La3Rh9GeB2 (P-3m1, No. 164); DFT-r2SCAN; n(Ge 4s) per atom summed over filled states: 1.3; EF-referenced center of mass of the occupied Ge 4s partial DOS: -9.71 eV; n(Ge 4p) per atom summed over filled states: 2.8; EF-referenced center of mass of the occupied Ge 4p partial DOS: -3.72 eV; n(B 2p) per atom summed over filled states: 2.3; EF-referenced center of mass of the occupied B 2p partial DOS: -4.37 eV
hexachloroethane (Pnma, No. 62); r2SCAN+rVV10; n(C 2p) per atom summed over filled states: 2.7; n(Cl 3p) per atom summed over filled states: 5.0; centroid of the occupied Cl 3p PDOS (E_VBM = 0): -2.02 eV
Y6RhTe2 (P-62m, No. 189); r2SCAN+rVV10; n(Y 4d) per atom summed over filled states: 2.1; EF-referenced center of mass of the occupied Y 4d partial DOS: -1.70 eV; n(Rh 4d) per atom summed over filled states: 8.4; EF-referenced center of mass of the occupied Rh 4d partial DOS: -2.72 eV; n(Te 5s) per atom summed over filled states: 1.6; EF-referenced center of mass of the occupied Te 5s partial DOS: -12.53 eV
Rh2AuBi2 (P4/mbm, No. 127); DFT-r2SCAN; n(Bi 6p) per atom summed over filled states: 3.0; EF-referenced center of mass of the occupied Bi 6p partial DOS: -3.94 eV
Nb6Mo5Rh (Immm, No. 71); DFT-r2SCAN; n(Nb 4d) per atom summed over filled states: 4.1; EF-referenced center of mass of the occupied Nb 4d partial DOS: -2.36 eV; n(Mo 4d) per atom summed over filled states: 5.3; EF-referenced center of mass of the occupied Mo 4d partial DOS: -2.14 eV; n(Rh 4d) per atom summed over filled states: 8.1; EF-referenced center of mass of the occupied Rh 4d partial DOS: -3.35 eV
Ti5Re4Ga (P4/mmm, No. 123); DFT-r2SCAN; n(Ga 4p) per atom summed over filled states: 2.5; EF-referenced center of mass of the occupied Ga 4p partial DOS: -2.84 eV
TiCuIn (P63/mmc, No. 194); DFT-r2SCAN; n(Ti 3d) per atom summed over filled states: 2.9; EF-referenced center of mass of the occupied Ti 3d partial DOS: -1.57 eV; n(Cu 3d) per atom summed over filled states: 9.7; EF-referenced center of mass of the occupied Cu 3d partial DOS: -3.41 eV; n(In 5s) per atom summed over filled states: 1.3; EF-referenced center of mass of the occupied In 5s partial DOS: -6.32 eV
Pd3AuSn2 (P-3m1, No. 164); DFT-r2SCAN; n(Sn 5p) per atom summed over filled states: 2.6; EF-referenced center of mass of the occupied Sn 5p partial DOS: -3.99 eV
Ag2ZnI3Br (Pmn21, No. 31); r2SCAN+rVV10; n(Br 4p) per atom summed over filled states: 5.6; centroid of the occupied Br 4p PDOS (E_VBM = 0): -2.65 eV
Y4In2O (P21/m, No. 11); DFT-r2SCAN; n(O 2p) per atom summed over filled states: 4.8; EF-referenced center of mass of the occupied O 2p partial DOS: -5.83 eV
NbMo2Se4S2 (R3m, No. 160); r2SCAN+rVV10; n(Nb 4d) per atom summed over filled states: 4.0; n(Mo 4d) per atom summed over filled states: 5.2; EF-referenced center of mass of the occupied Mo 4d partial DOS: -2.79 eV; n(Se 4p) per atom summed over filled states: 4.2; EF-referenced center of mass of the occupied Se 4p partial DOS: -3.30 eV; n(S 3p) per atom summed over filled states: 4.4
Sc2ZrAs (Cmcm, No. 63); DFT-r2SCAN; n(As 4p) per atom summed over filled states: 4.1; EF-referenced center of mass of the occupied As 4p partial DOS: -3.61 eV
nickel trialuminide (Cmcm, No. 63); DFT-r2SCAN; n(Ni 3d) per atom summed over filled states: 8.9; EF-referenced center of mass of the occupied Ni 3d partial DOS: -2.75 eV; n(Al 3p) per atom summed over filled states: 2.2; EF-referenced center of mass of the occupied Al 3p partial DOS: -4.21 eV
RaGdAgSe3 (Cmcm, No. 63); r2SCAN+rVV10; n(Ag 4d) per atom summed over filled states: 9.8; centroid of the occupied Ag 4d PDOS (E_VBM = 0): -3.87 eV; n(Gd 5d) per atom summed over filled states: 1.9; n(Gd 4f) per atom summed over filled states: 7.1; centroid of the occupied Gd 4f PDOS (E_VBM = 0): -4.87 eV; n(Se 4p) per atom summed over filled states: 5.0
C8H6BrNO3 (P-1); r2SCAN+rVV10; n(N 2p) per atom summed over filled states: 1.9; centroid of the occupied N 2p PDOS (E_VBM = 0): -7.53 eV; n(Br 4p) per atom summed over filled states: 5.0; centroid of the occupied Br 4p PDOS (E_VBM = 0): -1.11 eV
LaPd2Bi2 (P4/nmm); r2SCAN+rVV10; n(Bi 6s) per atom summed over filled states: 1.7; EF-referenced center of mass of the occupied Bi 6s partial DOS: -11.42 eV; n(Bi 6p) per atom summed over filled states: 3.4; EF-referenced center of mass of the occupied Bi 6p partial DOS: -3.35 eV
CsZnSbTe3 (Cmcm, No. 63); r2SCAN+rVV10; n(Sb 5p) per atom summed over filled states: 2.7; n(Te 5s) per atom summed over filled states: 1.9; EF-referenced center of mass of the occupied Te 5s partial DOS: -10.90 eV; n(Te 5p) per atom summed over filled states: 4.7; EF-referenced center of mass of the occupied Te 5p partial DOS: -2.24 eV
CaLaCu2Ga2 (P-3m1, No. 164); DFT-r2SCAN; n(La 5d) per atom summed over filled states: 2.2; EF-referenced center of mass of the occupied La 5d partial DOS: -2.02 eV; n(La 4f) per atom summed over filled states: 0.1; EF-referenced center of mass of the occupied La 4f partial DOS: -1.45 eV; n(Cu 3d) per atom summed over filled states: 9.7; EF-referenced center of mass of the occupied Cu 3d partial DOS: -3.03 eV
CsBiMgTe3 (P21/m, No. 11); r2SCAN+rVV10; n(Cs 5p) per atom summed over filled states: 6.0; centroid of the occupied Cs 5p PDOS (E_VBM = 0): -8.29 eV; n(Bi 6s) per atom summed over filled states: 2.0; centroid of the occupied Bi 6s PDOS (E_VBM = 0): -10.20 eV; n(Bi 6p) per atom summed over filled states: 2.5; n(Te 5s) per atom summed over filled states: 1.9
HfZrTiNi4As4 (Pm, No. 6); DFT-r2SCAN; n(Hf 5d) per atom summed over filled states: 3.2; EF-referenced center of mass of the occupied Hf 5d partial DOS: -3.37 eV; n(Zr 4d) per atom summed over filled states: 3.2; EF-referenced center of mass of the occupied Zr 4d partial DOS: -3.16 eV; n(Ti 3d) per atom summed over filled states: 3.0; EF-referenced center of mass of the occupied Ti 3d partial DOS: -2.29 eV
Sr3TiRuO7 (I4mm, No. 107); DFT-r2SCAN; n(Ti 3d) per atom summed over filled states: 2.0; EF-referenced center of mass of the occupied Ti 3d partial DOS: -4.79 eV; n(Ru 4d) per atom summed over filled states: 5.9; EF-referenced center of mass of the occupied Ru 4d partial DOS: -4.10 eV; n(O 2p) per atom summed over filled states: 5.1; EF-referenced center of mass of the occupied O 2p partial DOS: -3.85 eV
PdAsO4·H2O (C2/c, No. 15); DFT-r2SCAN; n(Pd 4d) per atom summed over filled states: 8.1; centroid of the occupied Pd 4d PDOS (E_VBM = 0): -2.88 eV; n(H 1s) per atom summed over filled states: 0.4; centroid of the occupied H 1s PDOS (E_VBM = 0): -7.96 eV; n(As 4s) per atom summed over filled states: 0.5; centroid of the occupied As 4s PDOS (E_VBM = 0): -9.40 eV
C6H18Cl2O6P2Pd (Cc, No. 9); r2SCAN+rVV10; n(P 3p) per atom summed over filled states: 1.6; centroid of the occupied P 3p PDOS (E_VBM = 0): -5.36 eV; n(O 2p) per atom summed over filled states: 4.5; centroid of the occupied O 2p PDOS (E_VBM = 0): -4.03 eV; n(Cl 3p) per atom summed over filled states: 5.6; centroid of the occupied Cl 3p PDOS (E_VBM = 0): -0.86 eV
CoGa4Al (I4/mcm, No. 140); DFT-r2SCAN; n(Co 3d) per atom summed over filled states: 8.0; EF-referenced center of mass of the occupied Co 3d partial DOS: -1.76 eV; n(Ga 4s) per atom summed over filled states: 1.1; EF-referenced center of mass of the occupied Ga 4s partial DOS: -6.25 eV; n(Ga 4p) per atom summed over filled states: 2.1; EF-referenced center of mass of the occupied Ga 4p partial DOS: -3.94 eV
wurtz-stannite Ag2ZnSiS4; DFT-r2SCAN; n(Ag 4d) per atom summed over filled states: 9.8; centroid of the occupied Ag 4d PDOS (E_VBM = 0): -3.12 eV; n(Zn 3d) per atom summed over filled states: 10; centroid of the occupied Zn 3d PDOS (E_VBM = 0): -6.87 eV; n(Si 3p) per atom summed over filled states: 2.2; n(S 3p) per atom summed over filled states: 4.9
CaHgO2 (R-3m, No. 166); DFT-r2SCAN; n(Hg 5d) per atom summed over filled states: 9.6; centroid of the occupied Hg 5d PDOS (E_VBM = 0): -6.26 eV; n(O 2p) per atom summed over filled states: 5.2; centroid of the occupied O 2p PDOS (E_VBM = 0): -1.59 eV
InTiTaO6 (P-31c, No. 163); DFT-r2SCAN; n(Ta 5d) per atom summed over filled states: 2.3; centroid of the occupied Ta 5d PDOS (E_VBM = 0): -3.55 eV; n(O 2p) per atom summed over filled states: 4.9; centroid of the occupied O 2p PDOS (E_VBM = 0): -2.20 eV
TbZn2PN4 (I-42m, No. 121); DFT-r2SCAN; n(N 2p) per atom summed over filled states: 4.5; centroid of the occupied N 2p PDOS (E_VBM = 0): -3.54 eV
BaAu11In (C2/m); DFT-r2SCAN; n(In 5p) per atom summed over filled states: 2.6; EF-referenced center of mass of the occupied In 5p partial DOS: -3.97 eV
Co3Sn2S2 (R-3m); DFT-r2SCAN; n(Co 3d) per atom summed over filled states: 8.0; EF-referenced center of mass of the occupied Co 3d partial DOS: -1.93 eV; n(Sn 5s) per atom summed over filled states: 1.5; EF-referenced center of mass of the occupied Sn 5s partial DOS: -7.73 eV; n(Sn 5p) per atom summed over filled states: 2.5; EF-referenced center of mass of the occupied Sn 5p partial DOS: -3.89 eV
FeC6N6H4 (P21/c, No. 14); r2SCAN+rVV10; n(H 1s) per atom summed over filled states: 0.5; centroid of the occupied H 1s PDOS (E_VBM = 0): -10.16 eV
PdRhIrO6 (P-31c); DFT-r2SCAN; n(O 2p) per atom summed over filled states: 4.8; EF-referenced center of mass of the occupied O 2p partial DOS: -4.58 eV